When W<sub>2</sub>NiRh in #25 is calculated with r2SCAN, the cell volume V (4 atoms) is 55.64 Å³. We ran r2SCAN on Co<sub>4</sub>InO<sub>8</sub> in #216 and found that its unit cell volume (52 atoms) is 540.9 Å³ and its volume per atom is 10.40 Å³. When Y2IrZn in P4/mmm is calculated with SevenNet-l3i5 (machine-learned potential), the unit cell volume (4 atoms) is 86.84 Å³ and the volume per atom is 21.71 Å³. We ran PBEsol on wolframite-type InTaO<sub>4</sub> and found that its conventional cell volume is 145.3 Å³ and its number of formula units Z is 2.